| Compound | Space group | Theory | Result |
|---|---|---|---|
| rhombohedral Li2HfI6 | R3 | r2SCAN+rVV10 | volume of the unit cell (hexagonal axes, 27 atoms) 916.7 Å³ |
| orthorhombic Al6P4SbAs | C222 | vdW-DF-C09 | volume of the unit cell (Z = 2) 543.0 Å³ |
| orthorhombic CdPb2S3 | Immm | DFT (r2SCAN) | volume of the conventional unit cell (Z = 2) 294.3 Å³ |
| tetragonal ThOS (thorium oxide sulfide) | P4/nmm | hybrid DFT (HSE06) | cell volume 105.7 Å³; number of atoms in the cell 6 |
| Hf5Zn | P4/mmm | DFT (r2SCAN) | cell volume (6 atoms) 126.0 Å³; volume per atom 21.00 Å³ |
| monoclinic Cd3SSeTe | Cm | HISS+SOC | unit cell volume (Z = 2) 349.9 Å³ |
| orthorhombic TaW2MoSe8 | Pmm2 | GFN1-xTB (tight binding) | unit cell volume (Z = 1) 225.3 Å³; volume per atom 18.77 Å³ |
| SiO2 | Pna21 | vdW-DF2 | unit cell volume (12 atoms) 168.7 Å³ |
| monoclinic C6Cl4BrNO | P21 | rVV10 | conventional cell volume 449.1 Å³; number of formula units Z 2 |
| TaTiV2O8 | Cm | DFT (PBEsol) | cell volume (Z = 2) 287.6 Å³ |
| cubic Sr2Os2O7 | Fd-3m | DFT (r2SCAN) | unit cell volume (88 atoms) 1147 Å³ |
| orthorhombic BN (boron nitride) | Fmm2 | DFT (LDA) | cell volume 70.69 Å³; number of atoms in the cell 8 |
| monoclinic Ir8SiGe3 | Pm | MACE-MPA-0 (machine-learned potential) | cell volume 170.6 Å³; number of formula units Z 1 |
| Ba10N5BrCl4 | R-3m | r2SCAN+rVV10 | volume of the conventional unit cell (hexagonal axes) 1654 Å³; number of formula units Z 3 |
| cubic WCo2Al | Fm-3m | MACE-MPA-0 (machine-learned potential) | volume of the unit cell (Z = 4) 200.4 Å³; volume per atom 12.53 Å³ |
| trigonal CuNiSeS | P3m1 | DFT (r2SCAN) | cell volume V 204.2 Å³; number of atoms in the cell 12 |
| tetragonal Cu8SnSi | P4/m | MACE-MPA-0 (machine-learned potential) | unit cell volume 129.2 Å³; number of formula units Z 1 |
| CoInIrS4 | Imma | r2SCAN+rVV10 | cell volume V (28 atoms) 525.8 Å³ |
| monoclinic Ti3NbGe2 | Pm | DFT (r2SCAN) | unit cell volume 294.3 Å³; number of formula units Z 3; volume per atom 16.35 Å³ |
| monoclinic OsOI2Cl | C2/m | r2SCAN+rVV10 | unit cell volume (20 atoms) 507.0 Å³ |
| enargite (Cu3AsS4) | - | hybrid DFT (HSE06) | volume of the conventional unit cell 295.4 Å³; number of formula units Z 2; volume per atom 18.46 Å³ |
| wolframite-type manganese(II) tungstate | - | MACE-MPA-0 (machine-learned potential) | cell volume (Z = 2) 148.3 Å³ |
| monoclinic MgMnScS4 | C2/c | DFT (r2SCAN) | unit cell volume (28 atoms) 577.4 Å³ |
| Sc5Rh4Si6 | Immm | r2SCAN+rVV10 | cell volume (30 atoms) 486.9 Å³ |